DFT results

Nb1 O6 Sb1 Sr1 (P-31c, trigonal) | r2SCAN | electron mass (in the ab plane) 0.67 m_e | electron mass (along c) 18 m_e
C12H12N2O4 (P-1, triclinic) | r2SCAN+rVV10 | electron mass (at 14° from [111]) 3.9 m_e | electron mass (at 11° from [1−10]) 6.5 m_e | electron mass (at 12° from [11−1]) 10 m_e
C13H21NO3 (P21, monoclinic) | r2SCAN+rVV10 | electron mass (along a) 6.7 m_e
Cl6 I1 Li1 (C2/m, monoclinic) | r2SCAN+rVV10 | electron mass (at 2° from c) 0.47 m_e | electron mass (at 2° from the normal to the bc plane) 4.0 m_e | electron mass (along b) 4.2 m_e
Y3AgSiSe7 (P63) | r2SCAN | electron mass (in the ab plane) 1.1 m_e | electron mass (along c) 0.74 m_e
CaBeSbH (P3m1) | r2SCAN | electron mass (in the ab plane) 0.45 m_e | electron mass (along c) 0.66 m_e
NaTl2In3Cl6 (C2/m) | r2SCAN+rVV10 | electron mass (at 17° from [10−1]) 0.27 m_e | electron mass (along b) 0.60 m_e | electron mass (at 13° from [101]) 0.89 m_e
C8H5CuN7O2 (P-1) | r2SCAN+rVV10 | electron mass (at 13° from a) 40 m_e
Ca1 K3 O9 Pu2 (P-3m1, trigonal) | r2SCAN | electron mass (in the ab plane) 3.5 m_e
Bi1 Ca1 F6 Li1 (P-31c, trigonal) | r2SCAN | electron mass (in the ab plane) 1.1 m_e | electron mass (along c) 1.1 m_e
B4 Ba1 O7 (Pnma, orthorhombic) | r2SCAN | electron mass (along c) 1.6 m_e | electron mass (along b) 1.7 m_e | electron mass (along a) 3.2 m_e
Nd(SH)2Cl (P21/m) | r2SCAN | electron mass (at 2° from the normal to the bc plane) 0.58 m_e | electron mass (along b) 0.74 m_e | electron mass (at 2° from c) 0.90 m_e
Li4 Mn3 O16 P4 V1 (Pm, monoclinic) | r2SCAN+U | electron mass (along b) 0.54 m_e | electron mass (along c) 0.54 m_e | electron mass (along a) 0.62 m_e
MgCdZn2S4 (I-42m) | r2SCAN | electron mass (in the ab plane) 0.22 m_e | electron mass (along c) 0.23 m_e
CsRb2Pb2Br7 (C2/m) | r2SCAN+rVV10 | electron mass (along a) 0.22 m_e | electron mass (along b) 0.23 m_e | electron mass (normal to the ab plane) 14 m_e
CsSrSmBr6 (P-31c) | r2SCAN+rVV10 | electron mass (in the ab plane) 8.6 m_e | electron mass (along c) 12 m_e
Cd1 Hg1 S2 (Pna21, orthorhombic) | r2SCAN+rVV10 | electron mass (along c) 0.096 m_e | electron mass (along b) 0.10 m_e | electron mass (along a) 0.10 m_e
In5 S6 Tl1 (P21/m, monoclinic) | r2SCAN+rVV10 | electron mass (along b) 0.34 m_e | electron mass (at 16° from c) 0.53 m_e | electron mass (at 16° from the normal to the bc plane) 2.5 m_e
C16H12CoN2O6 (P21/c, monoclinic) | r2SCAN+rVV10 | electron mass (along b) 5.0 m_e | electron mass (normal to the ab plane) 8.0 m_e | electron mass (along a) 32 m_e
Cl6 In2 K1 Sc1 (R-3, rhombohedral) | r2SCAN+rVV10 | electron mass (in the ab plane) 5.4 m_e | electron mass (along c) 3.2 m_e
Fe1 Mn2 O24 P6 Ti3 (R3, rhombohedral) | r2SCAN+U | electron mass (along c) 27 m_e
Ba3 Mn1 S9 U2 (P-3m1, trigonal) | r2SCAN+rVV10 | electron mass (in the ab plane) 2.7 m_e
At2 In1 Tl1 (R-3m, rhombohedral) | r2SCAN+rVV10 | electron mass (in the ab plane) 0.24 m_e | electron mass (along c) 0.25 m_e
Ga2Te3 (C2/m) | r2SCAN+rVV10 | electron mass (along b) 0.11 m_e | electron mass (along c) 0.28 m_e | electron mass (normal to the bc plane) 4.2 m_e; vs measured: Ga2Te3 (α, cubic, F-43m): electron mass = 0.39 m_e
Hf1 S2 (P63/mmc, hexagonal) | r2SCAN+rVV10 | electron mass (in the ab plane) 0.45 m_e | electron mass (along c) 0.87 m_e
K2TeI4Cl2 (C2/m) | r2SCAN+rVV10 | electron mass (along b) 0.24 m_e | electron mass (at 15° from c) 0.47 m_e | electron mass (at 15° from the normal to the bc plane) 0.99 m_e
BaVO2(SeO3)F (Pbca) | r2SCAN | electron mass (along a) 48 m_e
VSiF6 (R-3) | r2SCAN+U | electron mass (in the ab plane) 5.0 m_e | electron mass (along c) 3.1 m_e
Ba2 O6 Pb1 Yb1 (P-1, triclinic) | r2SCAN | electron mass (at 17° from the normal to the ac plane) 1.6 m_e | electron mass (at 28° from c) 1.6 m_e | electron mass (at 17° from a) 2.7 m_e
F6 Li1 Na1 Th1 (P42nm, tetragonal) | r2SCAN | electron mass (in the ab plane) 11 m_e
Li1 S1 Sc1 Se1 (R3m, rhombohedral) | r2SCAN | electron mass (in the ab plane) 0.55 m_e | electron mass (along c) 0.83 m_e
delafossite CuGaO2 (R-3m, rhombohedral) | r2SCAN | electron mass (in the ab plane) 0.57 m_e | electron mass (along c) 0.40 m_e